First-principles data

Ta₁₂V (R3̄m, #166)
functional: r2SCAN
plasma frequency: 2.77 eV
rms Fermi velocity: 2.68 ×10⁵ m/s
resistivity times mean free path: 20.6 ×10⁻¹⁶ Ω m²
lowest plasma frequency: 2.46 eV
highest plasma frequency: 2.91 eV
resistivity times mean free path along best axis: 19.2 ×10⁻¹⁶ Ω m²

Al₂Hf₃Pd₃ (P6₃/mcm, #193)
functional: r2SCAN
plasma frequency: 2.72 eV
rms Fermi velocity: 3.19 ×10⁵ m/s
resistivity times mean free path: 22.3 ×10⁻¹⁶ Ω m²
lowest plasma frequency: 2.31 eV
highest plasma frequency: 3.39 eV
resistivity times mean free path along best axis: 14.7 ×10⁻¹⁶ Ω m²

PdSeTe (P2₁/m, #11)
functional: r2SCAN
plasma frequency: 4.39 eV
rms Fermi velocity: 6.51 ×10⁵ m/s
resistivity times mean free path: 17.6 ×10⁻¹⁶ Ω m²
lowest plasma frequency: 3.67 eV
highest plasma frequency: 5.43 eV
resistivity times mean free path along best axis: 12.8 ×10⁻¹⁶ Ω m²

Hf₂Ni₃Rh₃ (Pmmm, #47)
functional: r2SCAN
plasma frequency: 4.16 eV
rms Fermi velocity: 4.74 ×10⁵ m/s
resistivity times mean free path: 14.5 ×10⁻¹⁶ Ω m²
lowest plasma frequency: 3.59 eV
highest plasma frequency: 4.50 eV
resistivity times mean free path along best axis: 12.1 ×10⁻¹⁶ Ω m²